{"formula": "RuRh3", "sg": "P4/mmm, tetragonal", "xc": "r2SCAN", "width of the hyperbolic frequency range [eV]": 0.00, "average interband contribution to Im(ε) in the 800–2500 nm range": 83}
{"formula": "Li2Ga", "sg": "Cmcm", "case": "+2% uniaxial strain along [010]", "xc": "HSE06", "softest optical mode frequency at q = 0 (negative if unstable) [1/cm]": 79.62}
{"formula": "film of B3 beryllium telluride (110) on tetragonal InGaP2(112) [zincblende (110)]", "xc": "r2SCAN+rVV10", "ideal work of separation [J/m²]": 1.52, "minimum interfacial distance [Å]": 2.13, "interface dipole Δ [eV]": -0.0116}
{"formula": "Rb3Cu2CoF9", "sg": "Cm, monoclinic", "xc": "r2SCAN+U shifted to the HSE06 gap", "zero-frequency electronic refractive index": 1.62, "high-frequency dielectric constant": 2.61, "RI at 589 nm": 1.66, "long-wavelength birefringence": 0.005, "double refraction for 589 nm light": 0.010, "Abbe number": 17}
{"formula": "LaAgZn3", "sg": "Cmcm, orthorhombic", "xc": "r2SCAN", "formation energy per atom [eV per atom]": -0.32}
{"formula": "KFe2O4(O2)", "sg": "P-1, triclinic", "xc": "r2SCAN+U", "cell volume per atom [Å^3/atom]": 12.5}
{"formula": "In2GaAlSb2As2", "sg": "P1", "xc": "r2SCAN", "formation energy per atom [eV per atom]": -0.34}
{"formula": "YBi2O4Cl", "sg": "P4/mmm, tetragonal", "xc": "r2SCAN", "G [GPa]": 40.8, "elastic modulus [GPa]": 104, "ν": 0.28, "ρ [g/cm3]": 7.52, "bulk modulus of elasticity [GPa]": 69.5, "Ranganathan–Ostoja-Starzewski anisotropy index": 2.0}
{"formula": "ε-Ag2V4O11", "case": "substitutional silicon impurity at the vanadium site (Si_V), on the 4i (0.37, 0, 0.58) site", "xc": "r2SCAN with HSE06 band edges", "remark": "further charges may be stable", "E_rel (h⁺ capture at q = -1) [eV]": 0.34}
{"formula": "SrCa2Cu6", "sg": "P6/mmm, hexagonal", "xc": "r2SCAN", "nearest-neighbour spacing d(Cu–Cu) [Å]": 2.38, "Ca–Cu nearest-neighbor distance [Å]": 3.13, "Sr–Cu nearest-neighbor distance [Å]": 3.15}
{"formula": "K5Tl3O", "sg": "Immm, orthorhombic", "case": "(110)-oriented surface", "xc": "r2SCAN+rVV10", "surface energy [J/m²]": 0.28}
{"formula": "CsI4", "sg": "P2_1/c, monoclinic", "xc": "r2SCAN+rVV10 shifted to the HSE06 gap", "calculated blueshift of the absorption onset from the bandgap [eV]": 0.05, "energy at which direct absorption first reaches 10 per micrometre [eV]": 2.63, "direct absorption coefficient at 589 nm [per μm]": 0.00, "ideal solar cell efficiency η (thickness L = 0.5 μm, direct absorption) [%]": 11.8}
{"formula": "DyNi10Si2", "sg": "P4/nmm, tetragonal", "xc": "r2SCAN", "occupation n_5d per Dy atom": 2.4, "normalized first moment of the occupied Dy 5d projected density of states about E_F [eV]": -3.06, "occupation n_3d per Ni atom": 8.9, "normalized first moment of the occupied Ni 3d projected density of states about E_F [eV]": -2.00, "occupation n_3p per Si atom": 3.1, "normalized first moment of the occupied Si 3p projected density of states about E_F [eV]": -4.81}
{"formula": "GdAlO3 perovskite", "case": "(100)-oriented surface, film thickness 8.0 Å", "xc": "PBEsol", "surface electron affinity (EA) [eV]": 3.24}
{"formula": "CaAu2GaGe", "sg": "P4/nmm, tetragonal", "xc": "r2SCAN", "avg. Bader vol. (Ca) [Å^3]": 14.4, "avg. Bader vol. (Au) [Å^3]": 25.8, "avg. Bader vol. (Ga) [Å^3]": 16.6, "avg. Bader vol. (Ge) [Å^3]": 18.8}
{"formula": "Co2Sn3Pb", "sg": "Fmm2, orthorhombic", "case": "at 6 gigapascals", "xc": "r2SCAN", "a-axis lattice constant [Å]": 5.397, "cell parameter along the b axis [Å]": 8.931, "c-axis lattice parameter [Å]": 8.841, "ρ [g/cm3]": 10.62, "nearest-neighbor distance averaged over all atoms [Å]": 2.683, "minimum distance from Pb to its nearest neighbors [Å]": 2.734}